DFT results

Calculations on SrZrPt2Zn2 (P-3m1) with HSE06 yield an E_form of -0.79 eV atom⁻¹. Calculations on tetragonal Mg2TeS(110) (I-42d, tetragonal) (Mg-terminated, with TeS beneath, from the bulk band edges) with HSE06 yield a valence band maximum below the vacuum level of 6.39 eV. With r2SCAN, we obtain for Cu2GaAlS4 (I-4) a maximum polar LO phonon wavenumber of 469 cm-1. Calculations on monoclinic strontium indium molybdenum oxide (Sr2InMoO6) (P21/c, monoclinic) with r2SCAN+U yield an E above hull of 8 meV per atom and a calculated density of 6.03 g/cm3. Calculations on the (100) surface of HgP2 (Pna21) (14.7 Å film) with LDA yield a valence band maximum below the vacuum level of 4.67 eV. With r2SCAN shifted to the HSE06 gap, we obtain for cubic europium aluminum fluoride (EuAlF6) (Fm-3m, cubic) a direct absorption edge (α = 10 μm⁻¹) of 11.84 eV, a linear absorption coefficient (direct transitions, 589 nm) of 0.00 per μm and a limiting efficiency of a 0.5-micrometre-thick solar cell based on the direct absorption spectrum of 0.0 %. Calculations on monoclinic lead cadmium tin selenide (PbCdSn2Se4) (P2/m, monoclinic) (+1.5% uniaxial strain along [100]) with GAM yield a V/N of 30.0 Å³/atom. Calculations on monoclinic nickel vanadium telluride (NiVTe4) (C2/m, monoclinic) with r2SCAN+rVV10 yield an absolute value of the spin moment μ_S at the V site (SOC included) of 1.77 Bohr magnetons. Calculations on monoclinic rubidium titanium telluride (RbTiTe2) (C2/c, monoclinic) with r2SCAN+rVV10 yield a nearest-neighbour Ti–Te distance of 2.67 Å and a nearest-neighbour Rb–Te distance of 3.77 Å. With r2SCAN, we obtain for triclinic Pd-Au-Bi compound Pd2Au3Bi2 (P-1, triclinic) (remark: metallic, and in good metals electrons carry most of the heat) a ratio of bulk modulus to shear modulus of 5.38, a longitudinal sound velocity of 2.89 km/s, a transverse speed of sound of 1.12 km/s, a mean sound speed of 1.27 km/s, a θ_D of 138 K and a minimum lattice thermal conductivity κ_min of 0.38 W/m-K. Calculations on Cd_Sc in perovskite ScLaO3 (1 in 8) with MACE-MPA-0 (machine-learned potential) yield a ΔE_sub of 6.83 eV. Calculations on tetragonal Cu-Au-Ag-In compound CuAuAgIn (I-4m2, tetragonal) (at 6 GPa) with SCAN yield a V/N of 15.9 Å³/atom. Calculations on tetragonal Sr-Nb-Ir compound SrNbIr (P4/nmm, tetragonal) with r2SCAN yield a density of states at the Fermi level with spin-orbit coupling of 0.72 per eV per atom. With r2SCAN, we obtain for Zr5NiAs3 (P63/mcm) a colour parameter L* of 77, an a* of -2, a b* value of 7 and a CIELAB chroma of 7. With PET-MAD-S 1.6 (machine-learned potential), we obtain for YAgTe2 (P-3m1) a lowest zone-center optical phonon frequency (negative if imaginary) of 47.06 cm-1. Calculations on monoclinic gadolinium zinc titanium oxide (Gd2ZnTiO6) (P21/c, monoclinic) (at 600 K) with r2SCAN yield a median free path ℓ of the phonons that carry heat of 16 nm, a v_median of heat-carrying phonons of 2.7 km/s and a median phonon lifetime (heat-carrying modes) of 4.7 ps. With r2SCAN with spin–orbit coupling, we obtain for orthorhombic lanthanum yttrium vanadium oxide (LaY3V4O16) (C222, orthorhombic) a hole-band spin splitting of 0.00 meV and a SOC-induced conduction-band spin splitting of 0.00 meV. With r2SCAN, we obtain for tetragonal platinum aluminum phosphide (Pt5AlP) (P4/mmm, tetragonal) an ε′(633 nm) of 2.5 and an ε″(633 nm) of 36. Calculations on SnS2 (Pa-3) with PET-OMat-S (machine-learned potential) yield an E_form of -0.19 eV atom⁻¹. Experiment gives SnS2 (berndtite, P-3m1) a formation enthalpy of -149.8 kJ/mol (298 K). With r2SCAN, we obtain for trigonal Ta-Co-Mo compound Ta3Co2Mo4 (P-3m1, trigonal) an E_form of 0.15 eV atom⁻¹. Calculations on hexagonal Ca3BN3 (P63/m, hexagonal) (at 300 K) with r2SCAN yield a phonon frequency below which 50% of the heat is carried of 84 cm-1 and a phonon frequency below which 90% of the heat is carried of 233 cm-1. Calculations on cubic Y-Mg-Cu-Au compound YMgCuAu (F-43m, cubic) with r2SCAN yield a density of states at the Fermi level with spin-orbit coupling of 0.55 per eV per atom. Calculations on rhombohedral Mg-Fe-Co compound Mg2FeCo3 (R-3m, rhombohedral) with r2SCAN yield a magnetic moment per atom of 1.22 μB per atom. With r2SCAN, we obtain for monoclinic Zr-Rh-Ir compound Zr4Rh5Ir (C2/m, monoclinic) a theoretical band-gap energy of 0.00 eV. With r2SCAN, we obtain for NbSb3O8 (Pc) an elastic constant C11 of 149 GPa, an elastic constant C12 of 61.1 GPa, an elastic constant C13 of 42.7 GPa, an elastic constant C22 of 204 GPa, an elastic constant C23 of 28.6 GPa and an elastic constant C33 of 203 GPa. With r2SCAN, we obtain for Ba3SrCl4F4 (P4mm) a V_zz(Sr) of 1.70 ×10²¹ V/m², a η_Q(Sr) of 0.00, an abs(C_Q) for Sr of 12.6 MHz and a maximum strontium nuclear quadrupole resonance (NQR) frequency of 2.09 MHz. Calculations on tetragonal lanthanum rhodium zinc germanide (La2Rh3ZnGe4) (P-4m2, tetragonal) with r2SCAN yield a G-modulus of 33.2 GPa, a Young's modulus E of 91.3 GPa, a Poisson coefficient of 0.38, a calculated density of 8.27 g/cm3, a modulus of hydrostatic compression of 124 GPa and an elastic anisotropy index Aᵁ of 0.89. Calculations on rhombohedral silver niobium oxide (Ag2Nb4O11) (R-3c, rhombohedral) with r2SCAN yield an E above hull of 8 meV per atom, a cohesive energy E_c of 6.10 eV atom⁻¹ and a calculated density of 6.15 g/cm3. With r2SCAN+rVV10, we obtain for monoclinic cesium rubidium copper arsenide (CsRbCuAs) (P21/m, monoclinic) a m_e*[010] of 0.29 mₑ, a m_e* at 9° from a of 0.45 mₑ and an electron effective mass at 9° from the normal to the ab plane of 0.57 mₑ. Calculations on tetragonal perovskite VPbO3(101) with r2SCAN (remark: may be polar) yield a surface formation energy of 0.70 J m⁻². With r2SCAN, we obtain for the random-alloy phase of Ru0.25Ag0.75 (P63/mmc, hexagonal) a ⟨d_NN(Ru–Ru)⟩ of 2.60 Å, a mean first-shell distance R for Ru–Ag pairs of 2.92 Å and a ⟨d_NN(Ag–Ag)⟩ of 2.86 Å. Calculations on the interface between Si0.5Y0.5O1.5N0.17 and 4H-SiC with r2SCAN with hybrid band edges (remark: a learned potential made the glass) yield a hole tunneling barrier of 1.762 eV.